First-principles data

InSb31O48 in P1 | r2SCANh | total magnetic moment 0.00 μB per formula unit
cesium silver bismuth sulfide CsAg2BiS3 in No. 14 | r2SCAN meta-GGA | total magnetic moment 0.00 μB per formula unit
Hf4N3 in R-3m | r2SCAN meta-GGA (remark: the magnetic order is undecided) | total magnetic moment 0.64 μB per formula unit
uranium ruthenium silicide URuSi in No. 62 | r2SCAN meta-GGA | total magnetic moment 0.00 μB per formula unit
rubidium magnesium chromium bromide RbMgCrBr6 in No. 149 | r2SCAN meta-GGA (remark: another spin order may be lower) | total magnetic moment 3.00 μB per formula unit
manganese telluride MnTe in No. 225 | WC (remark: not the ground state) | total magnetic moment 4.2 μB per formula unit
Sr2ZnMnO2S2 in No. 156 | r2SCAN meta-GGA | total magnetic moment 0.00 μB per formula unit
K2HgSe2 in C2/m | r2SCAN+rVV10 | total magnetic moment 0.00 μB per formula unit
SnP2O6 in C2 | r2SCAN+rVV10 | total magnetic moment 0.00 μB per formula unit
barium titanium manganese oxide Ba3Ti4Mn2O15 in No. 12 | r2SCAN meta-GGA | total magnetic moment 0.00 μB per formula unit
Zr2Mn3Ge in P63/mmc | r2SCAN meta-GGA | total magnetic moment 0.00 μB per formula unit
MnW(PO4)2 in P21/m | r2SCAN+U | total magnetic moment 0.00 μB per formula unit